{"compound": "Ni1 P3 Rh4 Y2", "space_group": "P-4m2", "method": "DFT-r2SCAN", "density [g/cm³]": 7.82}
{"compound": "Mn1 Ru5 Ta6", "space_group": "Immm", "method": "DFT-r2SCAN", "density [g/cm³]": 14.7}
{"compound": "Co3Ni2Al3", "space_group": "P4/mmm", "method": "DFT-r2SCAN", "density [g/cm³]": 6.72, "energy above competing phases [meV/atom]": 35, "cohesive energy [eV/atom]": 4.72, "states at Fermi level [per eV per atom]": 0.60}
{"compound": "Ba2 O6 Pb1 Sn1", "space_group": "P4/mmm", "system": "periodic 1/1 multilayer", "method": "DFT-r2SCAN", "density [g/cm³]": 7.740, "mean distance to the nearest neighbour [Å]": 2.252, "lattice constant a [Å]": 4.210, "lattice constant c [Å]": 8.433, "mean distance from Sn to its 6 nearest neighbours [Å]": 2.082, "mean distance from Pb to its 6 nearest neighbours [Å]": 2.130}
{"compound": "Ge1 Ta2", "space_group": "I4/mcm", "method": "DFT-r2SCAN", "density [g/cm³]": 14.37, "mean distance to the nearest neighbour [Å]": 2.651, "lattice constant a [Å]": 6.191, "lattice constant c [Å]": 5.239, "mean distance from the Ta site to its 15 nearest neighbours [Å]": 3.060}
{"compound": "Ga1 O1 Sr1", "space_group": "P2/m", "method": "DFT-r2SCAN", "density [g/cm³]": 4.72, "energy above competing phases [meV/atom]": 195, "cohesive energy [eV/atom]": 4.30, "states at Fermi level [per eV per atom]": 0.09}
{"compound": "Ge2 Pd2 Sm1", "space_group": "I4/mmm", "method": "DFT-r2SCAN", "density [g/cm³]": 9.10, "energy above competing phases [meV/atom]": -41, "states at Fermi level [per eV per atom]": 0.48}
{"compound": "K18 Ni10 O40 Sn11", "space_group": "P1", "method": "r2SCAN+U", "density [g/cm³]": 5.06, "energy above competing phases [meV/atom]": 27}